First-principles data

Formula & Symmetry & System & Theory & Remark & Result \\
\hline
LiMgVO$_4$ & Cmcm & free carriers (electrons) & r2SCAN+SOC & The electrons are so heavy that they may hop rather than move in bands, which the calculation assumes & Seebeck coefficient S at T = 600 K and doping concentration 1e+18 cm⁻³ -809 μV/K; Seebeck coefficient S at T = 600 K and doping concentration 1e+19 cm⁻³ -611 μV/K; Seebeck coefficient S at T = 600 K and doping concentration 1e+20 cm⁻³ -413 μV/K; Seebeck coefficient S at T = 600 K and doping concentration 1e+21 cm⁻³ -225 μV/K \\
SnNb$_2$O$_6$ & R3 & holes & HSE06+SOC & - & Seebeck coefficient S at T = 600 K and doping concentration 1e+18 cm⁻³ 749 μV/K; Seebeck coefficient S at T = 600 K and doping concentration 1e+19 cm⁻³ 551 μV/K; Seebeck coefficient S at T = 600 K and doping concentration 1e+20 cm⁻³ 351 μV/K; Seebeck coefficient S at T = 600 K and doping concentration 1e+21 cm⁻³ 141 μV/K \\
HgZnTe2 & Pmn21 & holes & HSE06+SOC & - & Seebeck coefficient S at T = 600 K and doping concentration 1e+18 cm⁻³ 481 μV/K; Seebeck coefficient S at T = 600 K and doping concentration 1e+19 cm⁻³ 291 μV/K; Seebeck coefficient S at T = 600 K and doping concentration 1e+20 cm⁻³ 143 μV/K; Seebeck coefficient S at T = 600 K and doping concentration 1e+21 cm⁻³ 52 μV/K \\
Sr6SnO8 & Fm-3m & holes & r2SCAN+SOC & - & Seebeck coefficient S at T = 600 K and doping concentration 1e+18 cm⁻³ 793 μV/K; Seebeck coefficient S at T = 600 K and doping concentration 1e+19 cm⁻³ 595 μV/K; Seebeck coefficient S at T = 600 K and doping concentration 1e+20 cm⁻³ 397 μV/K; Seebeck coefficient S at T = 600 K and doping concentration 1e+21 cm⁻³ 202 μV/K \\
rock-salt CaS & Fm$\bar{3}$m & holes & HSE06+SOC & - & Seebeck coefficient S at T = 600 K and doping concentration 1e+18 cm⁻³ 633 μV/K; Seebeck coefficient S at T = 600 K and doping concentration 1e+19 cm⁻³ 436 μV/K; Seebeck coefficient S at T = 600 K and doping concentration 1e+20 cm⁻³ 248 μV/K; Seebeck coefficient S at T = 600 K and doping concentration 1e+21 cm⁻³ 101 μV/K \\
tetragonal scheelite BiVO$_4$ & - & free carriers (electrons) & r2SCAN+SOC & - & Seebeck coefficient S at T = 600 K and doping concentration 1e+18 cm⁻³ -745 μV/K; Seebeck coefficient S at T = 600 K and doping concentration 1e+19 cm⁻³ -547 μV/K; Seebeck coefficient S at T = 600 K and doping concentration 1e+20 cm⁻³ -349 μV/K; Seebeck coefficient S at T = 600 K and doping concentration 1e+21 cm⁻³ -154 μV/K \\
Y$_3$InO$_6$ & Cmc2$_1$ & holes & r2SCAN+SOC & - & Seebeck coefficient S at T = 600 K and doping concentration 1e+18 cm⁻³ 787 μV/K; Seebeck coefficient S at T = 600 K and doping concentration 1e+19 cm⁻³ 588 μV/K; Seebeck coefficient S at T = 600 K and doping concentration 1e+20 cm⁻³ 390 μV/K; Seebeck coefficient S at T = 600 K and doping concentration 1e+21 cm⁻³ 194 μV/K \\
BiTeCl & P6$_3$mc & holes & HSE06+SOC & - & Seebeck coefficient S at T = 600 K and doping concentration 1e+18 cm⁻³ 484 μV/K; Seebeck coefficient S at T = 600 K and doping concentration 1e+19 cm⁻³ 290 μV/K; Seebeck coefficient S at T = 600 K and doping concentration 1e+20 cm⁻³ 130 μV/K; Seebeck coefficient S at T = 600 K and doping concentration 1e+21 cm⁻³ 68 μV/K \\
YAgO$_2$ & P6$_3$/mmc & free carriers (electrons) & HSE06+SOC & - & Seebeck coefficient S at T = 600 K and doping concentration 1e+18 cm⁻³ -535 μV/K; Seebeck coefficient S at T = 600 K and doping concentration 1e+19 cm⁻³ -338 μV/K; Seebeck coefficient S at T = 600 K and doping concentration 1e+20 cm⁻³ -156 μV/K \\
Ga$_4$Sb$_3$As & I$\bar{4}$2m & holes & r2SCAN+SOC & The undoped crystal's own electrons and holes change the coefficient by 10 μV/K or more up to 10¹⁸ per cm³ at 600 K and up to 10¹⁹ at 900 K, and the second set's often at heavier doping and lower temperature too. Those values, of which some even have their sign reversed, hang on the gap, and on giving electrons and holes the same relaxation time. r2SCAN usually makes a gap too narrow. HSE06 gives these bands a gap of 0.73 eV & Seebeck coefficient S at T = 600 K and doping concentration 1e+18 cm⁻³ 268 μV/K; Seebeck coefficient S at T = 600 K and doping concentration 1e+19 cm⁻³ 300 μV/K; Seebeck coefficient S at T = 600 K and doping concentration 1e+20 cm⁻³ 137 μV/K; Seebeck coefficient S at T = 600 K and doping concentration 1e+21 cm⁻³ 55 μV/K \\
BaAg$_2$SnSe$_2$S$_2$ & C2 & free carriers (electrons) & r2SCAN+SOC & The undoped crystal's own electrons and holes change the coefficient by 10 μV/K or more up to 10¹⁸ per cm³ at 900 K, and the second set's often at heavier doping and lower temperature too. Those values hang on the gap, and on giving electrons and holes the same relaxation time. r2SCAN usually makes a gap too narrow. HSE06 gives these bands a gap of 1.10 eV & Seebeck coefficient S at T = 600 K and doping concentration 1e+18 cm⁻³ -431 μV/K; Seebeck coefficient S at T = 600 K and doping concentration 1e+19 cm⁻³ -242 μV/K; Seebeck coefficient S at T = 600 K and doping concentration 1e+20 cm⁻³ -93 μV/K; Seebeck coefficient S at T = 600 K and doping concentration 1e+21 cm⁻³ -60 μV/K \\
Sr2Bi3 & Pnna & holes & HSE06+SOC & - & Seebeck coefficient S at T = 600 K and doping concentration 1e+18 cm⁻³ -11 μV/K; Seebeck coefficient S at T = 600 K and doping concentration 1e+19 cm⁻³ -11 μV/K; Seebeck coefficient S at T = 600 K and doping concentration 1e+20 cm⁻³ -11 μV/K; Seebeck coefficient S at T = 600 K and doping concentration 1e+21 cm⁻³ -9 μV/K \\
Mg$_2$PdO$_4$ & Cmmm & holes & r2SCAN+SOC & - & Seebeck coefficient S at T = 600 K and doping concentration 1e+18 cm⁻³ 680 μV/K; Seebeck coefficient S at T = 600 K and doping concentration 1e+19 cm⁻³ 482 μV/K; Seebeck coefficient S at T = 600 K and doping concentration 1e+20 cm⁻³ 288 μV/K; Seebeck coefficient S at T = 600 K and doping concentration 1e+21 cm⁻³ 124 μV/K \\
Ba$_2$SrHf$_2$O$_7$ & I4/mmm & free carriers (electrons) & HSE06+SOC & - & Seebeck coefficient S at T = 600 K and doping concentration 1e+18 cm⁻³ -668 μV/K; Seebeck coefficient S at T = 600 K and doping concentration 1e+19 cm⁻³ -470 μV/K; Seebeck coefficient S at T = 600 K and doping concentration 1e+20 cm⁻³ -276 μV/K; Seebeck coefficient S at T = 600 K and doping concentration 1e+21 cm⁻³ -87 μV/K \\
Cd3BeTe4 & I-42m & holes & r2SCAN+SOC & - & Seebeck coefficient S at T = 600 K and doping concentration 1e+18 cm⁻³ 565 μV/K; Seebeck coefficient S at T = 600 K and doping concentration 1e+19 cm⁻³ 369 μV/K; Seebeck coefficient S at T = 600 K and doping concentration 1e+20 cm⁻³ 188 μV/K; Seebeck coefficient S at T = 600 K and doping concentration 1e+21 cm⁻³ 65 μV/K \\
Al$_2$Si$_2$O$_7$ & C2/c & holes & r2SCAN+SOC & - & Seebeck coefficient S at T = 600 K and doping concentration 1e+18 cm⁻³ 784 μV/K; Seebeck coefficient S at T = 600 K and doping concentration 1e+19 cm⁻³ 585 μV/K; Seebeck coefficient S at T = 600 K and doping concentration 1e+20 cm⁻³ 388 μV/K; Seebeck coefficient S at T = 600 K and doping concentration 1e+21 cm⁻³ 196 μV/K \\